{"formula": "antiperovskite AlTi₃C", "case": "biaxially strained by +2.4% in the (001) plane, cell otherwise fixed", "xc": "WC", "lowest optical phonon at the zone centre (negative if imaginary) [cm⁻¹]": 213.6}
{"formula": "ZnAg₂SiSe₄", "sg": "I4̄2m, No. 121", "case": "lattice parameters set to Ag₂ZnSiS₄ values", "xc": "DFT (PBEsol)", "lowest optical phonon at the zone centre (negative if imaginary) [cm⁻¹]": -39.79}
{"formula": "Cd2Zn2S3Te", "sg": "R3m", "case": "-2% biaxial strain in the (0001) plane", "xc": "SG4", "lowest optical phonon at the zone centre (negative if imaginary) [cm⁻¹]": 17.63}
{"formula": "SnTiO", "sg": "P3m1, No. 156", "case": "lattice parameters set to HfSnO values", "xc": "r2SCAN+rVV10", "lowest optical phonon at the zone centre (negative if imaginary) [cm⁻¹]": 55.30}
{"formula": "BaAuZn2Ga", "sg": "I4mm", "xc": "DFT (PBEsol)", "lowest optical phonon at the zone centre (negative if imaginary) [cm⁻¹]": 51.72}
{"formula": "ordered CdS₀.₄Se₀.₆", "sg": "R3m, No. 160", "case": "+0.5% isotropic strain within the (0001) plane", "xc": "PET-OMat-S (machine-learned potential)", "lowest optical phonon at the zone centre (negative if imaginary) [cm⁻¹]": 25.65}
{"formula": "AlBNP", "sg": "Pmm2, No. 25", "case": "-1% isotropic strain within the (010) plane", "xc": "CHGNet 0.3.0 (machine-learned potential)", "remark": "doubtful: it relaxed to a cell whose proportions differ from the given one's by over 8%", "lowest optical phonon at the zone centre (negative if imaginary) [cm⁻¹]": 164.0}
{"formula": "GaFe₅", "sg": "C2/m, No. 12", "case": "uniaxial strain ε = +0.8% along [010]", "xc": "r2SCAN meta-GGA", "lowest optical phonon at the zone centre (negative if imaginary) [cm⁻¹]": 126.5}
{"formula": "AlAuS₂", "sg": "P4₂/m, No. 84", "xc": "DFT (PBEsol)", "remark": "doubtful: it relaxed to a cell whose proportions differ from the given one's by over 8%", "lowest optical phonon at the zone centre (negative if imaginary) [cm⁻¹]": 49.34, "mean electronic relative permittivity": 4.896, "long-wavelength refractive index (mean over directions)": 2.213, "birefringence (extraordinary less ordinary index)": 0.051}
{"formula": "K₃CsFr₂Cl₆", "sg": "C2/m, No. 12", "case": "lattice parameters set to Fr₂CsK₃Br₆ values", "xc": "r2SCAN meta-GGA", "lowest optical phonon at the zone centre (negative if imaginary) [cm⁻¹]": 30.14, "mean electronic relative permittivity": 2.201, "long-wavelength refractive index (mean over directions)": 1.484}
{"formula": "ZnCaO₂", "sg": "Cmcm, No. 63", "xc": "rigid-ion Morse (force field)", "lowest optical phonon at the zone centre (negative if imaginary) [cm⁻¹]": -73.04}
{"formula": "ordered InP₀.₇₅As₀.₂₅", "sg": "P3m1, No. 156", "xc": "PBEsol+D3(BJ)", "lowest optical phonon at the zone centre (negative if imaginary) [cm⁻¹]": 36.05}
{"formula": "CuTa₂", "sg": "P2₁/m, No. 11", "xc": "DFT (PBEsol)", "lowest optical phonon at the zone centre (negative if imaginary) [cm⁻¹]": 66.99}
{"formula": "CsRbBr2F2", "sg": "I4mm", "case": "at 4 GPa", "xc": "r2SCAN meta-GGA", "lowest optical phonon at the zone centre (negative if imaginary) [cm⁻¹]": 27.53, "mean electronic relative permittivity": 2.949, "long-wavelength refractive index (mean over directions)": 1.717, "birefringence (extraordinary less ordinary index)": 0.410}
{"formula": "strontium dialuminate (SrAl₄O₇)", "sg": "C2/c, No. 15", "case": "+2% isotropic strain within the (001) plane", "experimental value": "unstrained SrAl4O7 (C2/c): refractive index = 1.64 (at 589 nm, greatest principal value)", "xc": "DFT (PBEsol)", "lowest optical phonon at the zone centre (negative if imaginary) [cm⁻¹]": 95.56, "mean electronic relative permittivity": 2.832, "long-wavelength refractive index (mean over directions)": 1.683}
{"formula": "CaLuSeS", "sg": "R3m", "xc": "DFT (PBEsol)", "lowest optical phonon at the zone centre (negative if imaginary) [cm⁻¹]": 136.4}